Ag2SnSTe2 [Cmc21] / PET-OMat-S (machine-learned potential) / conventional cell volume: 742.4 Å³ / number of formula units Z: 4